Computed values

r²SCAN, averaged at 300 K run on PbMoO4 (I4_1/amd, No. 141) finished: mean hole effective mass mh* = 0.66 m_0
DFT (r2SCAN) run on RhTl (P6_3/mmc, No. 194), nonmagnetic calculation finished: incompressibility = 112 GPa